DFT results

r2SCAN+rVV10 gives BiAgYb (P6$_3$mc) a Bi 6s-band center vs. E$_F$ (occupied states) of -11.89 eV, an occupation n_6p per Bi atom of 3.8 and a Bi 6p-band center vs. E$_F$ (occupied states) of -3.29 eV. r2SCAN+rVV10 gives MnInSn₂Se₅ (Cmc2₁) a Sn 5s-band center vs. E$_F$ (occupied states) of -5.82 eV, an occupation n_5p per Sn atom of 1.8, an occupation n_4p per Se atom of 4.6 and a Se 4p-band center vs. E$_F$ (occupied states) of -2.86 eV. DFT (r2SCAN) gives AgSnGe2Se4 (Fmm2) a Ge 4s-band center vs. E$_F$ (occupied states) of -7.25 eV, an occupation n_4p per Ge atom of 2.0, an occupation n_4p per Se atom of 4.5 and a Se 4p-band center vs. E$_F$ (occupied states) of -3.30 eV. r2SCAN+rVV10 predicts that GaLa$_4$PS$_2$ (P2/m) has a Ga 4p-band center vs. E$_F$ (occupied states) of -0.59 eV, an occupation n_3p per P atom of 3.8, a P 3p-band center vs. E$_F$ (occupied states) of -2.25 eV, an occupation n_3p per S atom of 4.6 and a S 3p-band center vs. E$_F$ (occupied states) of -4.08 eV. r2SCAN+rVV10 gives Sn$_2$Y$_6$AsTe$_3$ (C2/m) a Te 5p-band center vs. E$_F$ (occupied states) of -4.03 eV. DFT (r2SCAN) predicts that Mn2GaSe4 (Fd-3m) has a Se 4p-band center vs. E$_F$ (occupied states) of -3.26 eV. DFT (r2SCAN) gives NiLaP (I4$_1$md) a P 3p-band center vs. E$_F$ (occupied states) of -3.49 eV.